First-principles data

formula & functional & remark & result \\
\hline
BL FePS3 & r2SCAN+rVV10 & this method failed a lab check: work of separation & interfacial work of separation 0.269 J/m² \\
orthorhombic CaCl2 (110) grown on rhombohedral KErS2 (10-14) & r2SCAN+rVV10 & - & separation work 0.589 J/m²; minimum distance across the interface d_min 2.84 Å; interface dipole (ID) 1.83 eV \\
TiO2-ended SrTiO3 (001) with a Pd (001) overlayer & r2SCAN+rVV10 & this method failed a lab check: a work of adhesion's change between two substrates & ideal work of separation (W_sep) 1.51 J/m²; work of adhesion (limited to the metal's work of cohesion) 1.51 J/m²; Young's contact angle 106 ° \\
cubic GaAs (110) grown on cubic SiC2N4 (110) & r2SCAN+rVV10 & - & separation work 0.24 J/m²; minimum distance across the interface d_min 2.54 Å; interface dipole (ID) 0.68 eV \\
tetragonal TiAl (110) grown on monoclinic SrBiO3 (010) & r2SCAN+rVV10 & this method failed a lab check: work of separation & separation work 4.00 J/m² \\
cubic Cu (111) grown on cubic PtIn2 (111) & r2SCAN+rVV10 & - & separation work 2.23 J/m²; minimum distance across the interface d_min 2.59 Å; contact potential difference Φ(Cu) − Φ(PtIn2) 0.490 eV \\
orthorhombic LiC (011) grown on cubic InAs (110) & r2SCAN+rVV10 & - & separation work 0.38 J/m²; minimum distance across the interface d_min 2.34 Å; interface dipole (ID) -1.44 eV \\
cubic Ag (110) grown on cubic Lu2O3 (110) & r2SCAN+rVV10 & this method failed a lab check: work of separation & separation work 1.04 J/m² \\
Pm-3m HfRu(111) on Pm-3m LaB6(111) & r2SCAN+rVV10 & - & separation work 3.02 J/m²; minimum distance across the interface d_min 2.11 Å; contact potential difference Φ(HfRu) − Φ(LaB6) 0.27 eV \\
cubic In2O3 (110) grown on cubic RuGe (110) & r2SCAN+rVV10 & - & separation work 1.82 J/m²; minimum distance across the interface d_min 1.80 Å; interface dipole (ID) -0.93 eV \\
P63/mmc Cr2AlC(0001) on P-3m1 La2O2Se(01-11) & r2SCAN+rVV10 & this method failed a lab check: work of separation & separation work 1.71 J/m² \\
tetragonal TeO2 (100) grown on tetragonal MgF2 (100), fit 2 & r2SCAN+rVV10 & - & separation work 0.177 J/m²; minimum distance across the interface d_min 2.72 Å; interface dipole (ID) -0.0238 eV \\
orthorhombic V2B3 (111) grown on hexagonal LaCu2 (0001) & r2SCAN+rVV10 & - & separation work 3.32 J/m²; minimum distance across the interface d_min 2.00 Å; contact potential difference Φ(V2B3) − Φ(LaCu2) 0.45 eV \\
P4/mmm CoPt(100) on I-43d Bi4Ge3O12(110) & r2SCAN+rVV10 & this method failed a lab check: work of separation & separation work 1.53 J/m² \\
cubic YN (100) grown on rhombohedral RbLaO2 (10-14) & r2SCAN+rVV10 & - & separation work 0.632 J/m²; minimum distance across the interface d_min 2.40 Å; interface dipole (ID) 1.55 eV \\
Pmmn Cu3Sn(100) on I4/mcm W5Si3(101) & r2SCAN+rVV10 & - & separation work 2.93 J/m²; minimum distance across the interface d_min 2.41 Å; contact potential difference Φ(Cu3Sn) − Φ(W5Si3) -0.06 eV \\
Zr-ended ZrB2 (0001) with a Sb (0001) overlayer & r2SCAN+rVV10 & - & ideal work of separation (W_sep) 1.97 J/m²; Young's contact angle 0 °; interfacial spacing d 2.43 Å \\
cubic Co2MnAl (111) grown on tetragonal MoSi2 (110) & r2SCAN+rVV10 & - & separation work 4.51 J/m²; minimum distance across the interface d_min 2.16 Å; contact potential difference Φ(Co2MnAl) − Φ(MoSi2) 0.00 eV \\
hexagonal Sr (10-10) grown on cubic BN (110) & r2SCAN+rVV10 & this method failed a lab check: work of separation & separation work 1.02 J/m² \\
tetragonal CuGaSe2 (110) grown on tetragonal ZnSnP2 (110) & r2SCAN+rVV10 & - & separation work 1.55 J/m²; minimum distance across the interface d_min 2.21 Å; interface dipole (ID) 0.0344 eV \\
R-3m NaInSe2(10-14) on Fd-3m Ge(110), fit 2 & r2SCAN+rVV10 & - & separation work 0.709 J/m²; minimum distance across the interface d_min 2.52 Å; interface dipole (ID) -0.955 eV \\
orthorhombic Sr3Sn2O7 (100) grown on cubic GaAs (100) & r2SCAN+rVV10 & - & separation work 1.06 J/m²; minimum distance across the interface d_min 1.92 Å; interface dipole (ID) -2.72 eV \\
Pnma YF3(101) on P63mc CdSe(11-20) & r2SCAN+rVV10 & - & separation work 0.323 J/m²; minimum distance across the interface d_min 2.40 Å; interface dipole (ID) -0.262 eV \\
cubic BaZrO3 (110) grown on cubic CdS (110) & r2SCAN+rVV10 & - & separation work 1.16 J/m²; minimum distance across the interface d_min 2.39 Å; interface dipole (ID) -0.83 eV \\
Pbam Y4C5(010) on Fm-3m Au(110), fit 4 & r2SCAN+rVV10 & - & separation work 3.06 J/m²; minimum distance across the interface d_min 2.10 Å; contact potential difference Φ(Y4C5) − Φ(Au) -1.90 eV \\
Hf-ended HfB2 (0001) with a K (110) overlayer & r2SCAN+rVV10 & - & ideal work of separation (W_sep) 1.15 J/m²; work of adhesion (limited to the metal's work of cohesion) 0.26 J/m²; Young's contact angle 0 °; interfacial spacing d 3.41 Å \\
S-ended Ti2SC (0001) with a V (110) overlayer & r2SCAN+rVV10 & - & ideal work of separation (W_sep) 3.77 J/m²; work of adhesion (limited to the metal's work of cohesion) 3.77 J/m²; Young's contact angle 73.1 °; interfacial spacing d 1.75 Å \\
tetragonal ScPO4 (100) grown on rhombohedral NaHoS2 (0001) & r2SCAN+rVV10 & - & separation work 0.320 J/m²; minimum distance across the interface d_min 2.35 Å; interface dipole (ID) 0.530 eV \\
tetragonal Ca4Bi2O (001) grown on cubic AlP (100) & r2SCAN+rVV10 & - & separation work 0.96 J/m²; minimum distance across the interface d_min 2.69 Å; interface dipole (ID) -0.85 eV \\
monoclinic Nb2Se3 (10-1) grown on cubic Cu (100), fit 2 & r2SCAN+rVV10 & - & separation work 1.33 J/m²; minimum distance across the interface d_min 2.36 Å; contact potential difference Φ(Nb2Se3) − Φ(Cu) 0.248 eV \\
Pm-3n V3Ge(110) on Pnna BiTaO4(110) & r2SCAN+rVV10 & this method failed a lab check: work of separation & separation work 4.44 J/m² \\
P21/c Pt5Se4(001) on Im-3m W(100), fit 4 & r2SCAN+rVV10 & - & separation work 3.16 J/m²; minimum distance across the interface d_min 2.45 Å; contact potential difference Φ(Pt5Se4) − Φ(W) 0.886 eV \\